DFT results

Crystal; Space group; Case; Method; Remark; Result; lab value
orthorhombic AsCuTe₂; No. 62; -; r2SCAN+rVV10; -; "energy above the convex hull 39 meV/atom; E_coh 3.05 eV atom⁻¹; mass density 6.14 g/cm³; formation enthalpy with spin-orbit coupling 0.006 eV atom⁻¹"; -
orthorhombic EuGeS₄Zn; No. 70; -; DFT-r2SCAN; -; net magnetic moment μ 0.50 μ_B/atom; -
trigonal Cl₉Cs₃LiPu₂; No. 164; -; r2SCAN+U; -; calculated energy gap for the semiconducting spin direction 5.96 eV; -
SnGeSe2; Pmn21; -; MACE-MPA-0 (machine-learned potential); doubtful: it includes the strain energy of another functional's geometry; configurational energy (P21/c ordering taken as zero) 3.835 meV/atom; -
orthorhombic CsDyTe₃Zn; No. 63; -; DFT-r2SCAN; -; formation energy per atom -1.32 eV atom⁻¹; -
Pd2AsSe3; C2/m; -; DFT-r2SCAN; -; "Re ε_r at 633 nm wavelength -10; imaginary dielectric function ε_2(633 nm) 28"; -
(101)-oriented monoclinic O₆ScV₂ surface; No. 11; on: cation; r2SCAN+U; with the H2O split; "ΔE_ads(H₂O) at a metal/metalloid cation site -1.22 eV; adsorption energy difference (CO minus H₂O) at a metal or metalloid cation site 0.61 eV"; -
HfNiIrIn; F-43m; -; DFT-r2SCAN; -; "Im ε_inter at ħω = 3 eV 15; Im ε_inter at ħω = 5 eV 13"; -
monoclinic Hg₃S₄Tl₂; No. 15; r2SCAN+rVV10 optimized structure; G₀W₀@HSE06; -; calculated minimum direct energy gap 2.72 eV; -
hexagonal NNi₃; -; N 1s core level, reference: TiN, in space group 225; DFT-r2SCAN; -; "XPS binding energy referenced to E_F 398.36 eV; chemical shift of the core level 1.19 eV; core-level shift in the initial-state approximation 1.49 eV; screening contribution to ΔE_B -0.29 eV"; -
monoclinic NbPd₂Te₃; No. 11; -; r2SCAN+rVV10; -; "Pd–Te nearest-neighbor distance 2.64 Å; Nb–Te nearest-neighbor distance 2.73 Å"; -
(001)-oriented tetragonal Os₂Si₂Yb surface; No. 139; Yb termination above Si; DFT-r2SCAN; -; E_vac − E_F 2.44 eV; -
B8 BaO; -; C_O defect; DD-RSH-CAM; -; "charge-state transition level (-2/-1) referenced to the VBM 4.43 eV; charge-state transition level (-2/-1) under the CBM 0.51 eV"; -
ScTi2Ta; P4/mmm; -; DFT-r2SCAN; -; "Sc-3d N(E_F) per eV per Sc atom 0.82; Ti-3d N(E_F) per eV per Ti atom 1.12; Ta-5d N(E_F) per eV per Ta atom 0.47"; -
BrCu-IV; -; -; r2SCAN+rVV10 and r2SCAN; -; "α_e 1.60; conduction-band polaron binding energy 23 meV; electron effective mass including polaronic renormalisation 0.35 m_0; valence-band Fröhlich constant 3.60; E_bind of the hole polaron 53 meV; polaron mass for holes 3.4 m_0"; -
orthorhombic Mg₅Pt₂Sr; No. 71; -; DFT-r2SCAN; -; "plasma frequency ω_p 5.06 eV; root mean square (RMS) electron velocity on the Fermi surface 6.49 ×10⁵ m/s; figure of merit ρ_0λ 13.9 ×10⁻¹⁶ Ω m²; lowest free-carrier plasma energy 4.90 eV; maximum plasma energy ħω_p 5.21 eV; resistivity × MFP along the best axis 13.4 ×10⁻¹⁶ Ω m²"; -
(100)-oriented tetragonal Cd₃HgTe₄ surface; No. 115; Cd₂Te₂ termination above HgCdTe₂, from the bulk band edges; r2SCAN+rVV10; -; VBM depth below vacuum 5.36 eV; -
tetragonal BiO₈V₂Y; No. 119; valence-band holes; r2SCAN+SOC; -; "absolute Seebeck coefficient S(T = 600 K) at doping level N = 1e+18 cm⁻³ 686 μV K⁻¹; absolute Seebeck coefficient S(T = 600 K) at doping level N = 1e+19 cm⁻³ 488 μV K⁻¹; absolute Seebeck coefficient S(T = 600 K) at doping level N = 1e+20 cm⁻³ 292 μV K⁻¹; absolute Seebeck coefficient S(T = 600 K) at doping level N = 1e+21 cm⁻³ 116 μV K⁻¹"; -
tetragonal BCuF₅; No. 85; -; DFT-r2SCAN; -; "energy above the convex hull 13 meV/atom; E_coh 4.59 eV atom⁻¹; mass density 3.73 g/cm³"; -
NiAs-type MgTe; -; +0.5% equibiaxial strain in (0001); DFT-r2SCAN; -; "lattice parameter a 4.229 Å; c lattice constant 6.847 Å; mass density 4.756 g/cm³; average nearest-neighbor distance ⟨d_NN⟩ 2.982 Å; smallest first-neighbour distance of magnesium 2.982 Å; largest Mg–ligand distance in the first coordination shell 2.982 Å"; unstrained MgTe (wurtzite, P63mc): density = 3.85 g/cm³
(213)-oriented tetragonal H₅Mg₄Pt₃ surface; No. 107; -; DFT-r2SCAN; -; surface energy 0.97 J m-2; -
cubic Br₆CaGeRb₂; No. 225; -; r2SCAN+rVV10; -; "energy above the convex hull 57 meV/atom; E_coh 3.33 eV atom⁻¹; mass density 3.68 g/cm³"; -
orthorhombic AgS₄SbSn; No. 74; electrons in the conduction band; HSE06+SOC; -; "maximum PF/τ at 300 K 3.0 ×10¹⁰ W/(m K² s); maximum PF/τ at 600 K 11 ×10¹⁰ W/(m K² s); maximum PF/τ at 900 K 21 ×10¹⁰ W/(m K² s)"; -
tetragonal AgFPbSe; No. 129; -; DFT-r2SCAN; -; "B/G 2.78; speed of sound (longitudinal) 3.32 km s⁻¹; shear wave velocity 1.64 km s⁻¹; average sound speed v_avg 1.84 km s⁻¹; T_Debye 201 K; minimum phonon thermal conductivity 0.49 W/m-K"; -